Simulation summary

Q: What does PET-MAD-S 1.6 (machine-learned potential) give for Hf<sub>3</sub>ZrO<sub>8</sub> (P-4m2, no. 115)?
A: The cell volume is 133.9 Å³ and the number of formula units Z is 1.

Task: estimate the r²SCAN+D4 result for K<sub>4</sub>InBr<sub>5</sub> (I4/m, no. 87).
Answer: cell volume (Z = 2) 724.7 Å³

Task: estimate the MACE-MPA-0 (machine-learned potential) result for MoNi<sub>8</sub> (I4/mmm, no. 139).
Answer: cell volume (Z = 2) 204.8 Å³

Q: What does PET-OMat-S (machine-learned potential) give for PtZn<sub>2</sub> (P-3m1, no. 164)?
A: The cell volume (Z = 1) is 45.63 Å³.

Q: What does MACE-MPA-0+D3(BJ) (machine-learned potential) give for AlInBPAs2 (C2221)?
A: The cell volume (Z = 4) is 493.8 Å³ and the volume per atom is 20.57 Å³.

Q: What does PBEsol give for HfSnS4 (Cmmm)?
A: The cell volume (Z = 2) is 276.7 Å³.

Task: estimate the HSE06 result for Ge<sub>7</sub>C (Pm, no. 6).
Answer: cell volume (8 atoms) 158.5 Å³

Q: What does r²SCAN+rVV10 give for NdTbH<sub>2</sub>I<sub>4</sub> (P-6m2, no. 187)?
A: The cell volume (8 atoms) is 220.2 Å³ and the volume per atom is 27.52 Å³.

Q: What does r2SCAN give for TlTaF<sub>6</sub> (R-3, no. 148)?
A: The cell volume (hexagonal axes, Z = 3) is 390.2 Å³ and the volume per atom is 16.26 Å³.

Task: estimate the r²SCAN+U result for Ca<sub>2</sub>NpVO<sub>6</sub> (P2<sub>1</sub>/c, no. 14).
Answer: cell volume (Z = 2) 253.2 Å³ and volume per atom 12.66 Å³

Q: What does MACE-MPA-0 (machine-learned potential) give for TiCrC (R3m, no. 160)?
A: The cell volume (hexagonal axes, Z = 3) is 98.67 Å³ and the volume per atom is 10.96 Å³.

Task: estimate the r2SCAN result for YGa<sub>3</sub> (Pm-3m, no. 221).
Answer: cell volume (4 atoms) 76.60 Å³